DFT results

According to r2SCAN+rVV10, Zn₃Cs₂S₄ [No. 72] has a Vzz(Cs) of -3.76 ×10²¹ V/m², a Cs-site field-gradient asymmetry parameter of 0.84, an absolute value of the nuclear quadrupole coupling constant of cesium of 0.312 MHz, a maximum cesium nuclear quadrupole resonance (NQR) frequency of 0.062 MHz, a Vzz(S) of 3.83 ×10²¹ V/m² and a S-site field-gradient asymmetry parameter of 0.69. At the r2SCAN+U level, CeAgCs₂Cl₆ [No. 225] shows a Vzz(Cs) of 0.00 ×10²¹ V/m², a Vzz(Ag) of 0.00 ×10²¹ V/m², a Vzz(Ce) of 0.00 ×10²¹ V/m², a Vzz(Cl) of 4.47 ×10²¹ V/m², a Cl-site field-gradient asymmetry parameter of 0.00 and an absolute value of the nuclear quadrupole coupling constant of chlorine of 8.84 MHz. According to r²SCAN, BiYO₃ [No. 148] has a Vzz(Y) of 3.00 ×10²¹ V/m², an Y-site field-gradient asymmetry parameter of 0.00, a Vzz(Bi) of -38.2 ×10²¹ V/m², a Bi-site field-gradient asymmetry parameter of 0.00, an absolute value of the nuclear quadrupole coupling constant of bismuth of 390 MHz and a maximum bismuth nuclear quadrupole resonance (NQR) frequency of 65.0 MHz. According to r²SCAN, VMgB₄ [No. 71] has a Vzz(Mg) of 0.37 ×10²¹ V/m², a Mg-site field-gradient asymmetry parameter of 0.18, an absolute value of the nuclear quadrupole coupling constant of magnesium of 1.76 MHz, a maximum magnesium nuclear quadrupole resonance (NQR) frequency of 0.525 MHz, a Vzz(V) of 0.82 ×10²¹ V/m² and a V-site field-gradient asymmetry parameter of 0.24. At the r²SCAN level, ordered W₀.₅Mo₀.₅O₃ [No. 14] shows a Vzz(W) of -0.73 ×10²¹ V/m², a W-site field-gradient asymmetry parameter of 0.84, a Vzz(Mo) of 0.37 ×10²¹ V/m², a Mo-site field-gradient asymmetry parameter of 0.90, an absolute value of the nuclear quadrupole coupling constant of molybdenum of 0.195 MHz and a maximum molybdenum nuclear quadrupole resonance (NQR) frequency of 0.052 MHz. At the r2SCAN+rVV10 level, In₄MnLiSe₈ [No. 160] shows a Vzz(Li) of 0.01 ×10²¹ V/m², a Vzz(Mn) of 0.50 ×10²¹ V/m², a Mn-site field-gradient asymmetry parameter of 0.00, an absolute value of the nuclear quadrupole coupling constant of manganese of 3.98 MHz and a maximum manganese nuclear quadrupole resonance (NQR) frequency of 1.19 MHz. At the r²SCAN level, γ-AlTi shows a Vzz(Ti) of 2.66 ×10²¹ V/m², a Ti-site field-gradient asymmetry parameter of 0.00, an absolute value of the nuclear quadrupole coupling constant of titanium of 15.9 MHz, a maximum titanium nuclear quadrupole resonance (NQR) frequency of 3.40 MHz, a Vzz(Al) of -2.43 ×10²¹ V/m² and an Al-site field-gradient asymmetry parameter of 0.00. According to r²SCAN, Pd₅NiSc₂ [No. 55] has a Vzz(Sc) of -0.16 ×10²¹ V/m², a Sc-site field-gradient asymmetry parameter of 0.13, an absolute value of the nuclear quadrupole coupling constant of scandium of 0.831 MHz, a maximum scandium nuclear quadrupole resonance (NQR) frequency of 0.178 MHz, a Vzz(Ni) of -4.66 ×10²¹ V/m² and a Ni-site field-gradient asymmetry parameter of 0.39. At the r²SCAN level, ThCu2 [P6/mmm] shows a Vzz(Th) of 32.7 ×10²¹ V/m², a Th-site field-gradient asymmetry parameter of 0.00, an absolute value of the nuclear quadrupole coupling constant of thorium of 2456 MHz, a maximum thorium nuclear quadrupole resonance (NQR) frequency of 737 MHz, a Vzz(Cu) of 8.57 ×10²¹ V/m² and a Cu-site field-gradient asymmetry parameter of 0.00. According to r²SCAN, CrRh₂Si [No. 63] has a Vzz(Rh) of 1.28 ×10²¹ V/m², a Rh-site field-gradient asymmetry parameter of 0.42, a Vzz(Cr) of 1.06 ×10²¹ V/m², a Cr-site field-gradient asymmetry parameter of 0.84, an absolute value of the nuclear quadrupole coupling constant of chromium of 3.84 MHz and a maximum chromium nuclear quadrupole resonance (NQR) frequency of 2.14 MHz. At the r2SCAN+U+rVV10 level, TiCaTlBr₆ [No. 15] shows a Vzz(Tl) of -1.94 ×10²¹ V/m², a Tl-site field-gradient asymmetry parameter of 0.82, a Vzz(Ca) of 0.71 ×10²¹ V/m², a Ca-site field-gradient asymmetry parameter of 0.29, an absolute value of the nuclear quadrupole coupling constant of calcium of 0.703 MHz and a maximum calcium nuclear quadrupole resonance (NQR) frequency of 0.149 MHz. At the r²SCAN level, Sc2Co2Ga [Immm] shows a Vzz(Sc) of -2.32 ×10²¹ V/m², a Sc-site field-gradient asymmetry parameter of 0.60, an absolute value of the nuclear quadrupole coupling constant of scandium of 12.4 MHz, a maximum scandium nuclear quadrupole resonance (NQR) frequency of 2.55 MHz, a Vzz(Co) of 1.04 ×10²¹ V/m² and a Co-site field-gradient asymmetry parameter of 0.55. According to r²SCAN, Sn₃Pd₃Mg [No. 148] has a Vzz(Mg) of 2.56 ×10²¹ V/m², a Mg-site field-gradient asymmetry parameter of 0.00, an absolute value of the nuclear quadrupole coupling constant of magnesium of 12.3 MHz, a maximum magnesium nuclear quadrupole resonance (NQR) frequency of 3.69 MHz, a Vzz(Pd) of -1.70 ×10²¹ V/m² and a Pd-site field-gradient asymmetry parameter of 0.15. At the r²SCAN level, Zn₂Pd₄Ba₃ [No. 12] shows a Vzz(Zn) of 7.50 ×10²¹ V/m², a Zn-site field-gradient asymmetry parameter of 0.44, an absolute value of the nuclear quadrupole coupling constant of zinc of 22.1 MHz and a maximum zinc nuclear quadrupole resonance (NQR) frequency of 6.41 MHz. At the r²SCAN level, Mg2Ir5ZnP2 [P4/mbm] shows a Vzz(Mg) of 0.79 ×10²¹ V/m², a Mg-site field-gradient asymmetry parameter of 0.33, an absolute value of the nuclear quadrupole coupling constant of magnesium of 3.79 MHz, a maximum magnesium nuclear quadrupole resonance (NQR) frequency of 1.11 MHz, a Vzz(Zn) of 0.52 ×10²¹ V/m² and a Zn-site field-gradient asymmetry parameter of 0.00. According to r2SCAN+rVV10, U₂MnTl₂Se₆ [No. 12] has a Vzz(Tl) of -7.26 ×10²¹ V/m², a Tl-site field-gradient asymmetry parameter of 0.12, a Vzz(Mn) of -1.41 ×10²¹ V/m², a Mn-site field-gradient asymmetry parameter of 0.59, an absolute value of the nuclear quadrupole coupling constant of manganese of 11.3 MHz and a maximum manganese nuclear quadrupole resonance (NQR) frequency of 3.19 MHz. At the r2SCAN+rVV10 level, HfTl₂I₄Cl₂ [No. 12] shows a Vzz(Tl) of 2.56 ×10²¹ V/m², a Tl-site field-gradient asymmetry parameter of 0.50, a Vzz(Hf) of -26.6 ×10²¹ V/m², a Hf-site field-gradient asymmetry parameter of 0.02, an absolute value of the nuclear quadrupole coupling constant of hafnium of 2166 MHz and a maximum hafnium nuclear quadrupole resonance (NQR) frequency of 464 MHz. At the r²SCAN level, ThBeSn [P63/mmc] shows a Vzz(Th) of 7.75 ×10²¹ V/m², a Th-site field-gradient asymmetry parameter of 0.00, an absolute value of the nuclear quadrupole coupling constant of thorium of 583 MHz, a maximum thorium nuclear quadrupole resonance (NQR) frequency of 175 MHz, a Vzz(Be) of -0.10 ×10²¹ V/m² and a Be-site field-gradient asymmetry parameter of 0.00. At the r2SCAN+rVV10 level, C₂₀H₃₂Cl₂MnN₄O₁₂ [No. 2] shows a Vzz(Mn) of 2.55 ×10²¹ V/m², a Mn-site field-gradient asymmetry parameter of 0.74, an absolute value of the nuclear quadrupole coupling constant of manganese of 20.4 MHz, a maximum manganese nuclear quadrupole resonance (NQR) frequency of 5.63 MHz, a Vzz(Cl) of -1.86 ×10²¹ V/m² and a Cl-site field-gradient asymmetry parameter of 0.56.